formula  symmetry  case  functional  softest optical mode frequency at q = 0 (negative if unstable) [cm⁻¹]
MoW3  Immm  +1% biaxial strain in the (010) plane  r2SCAN  121.8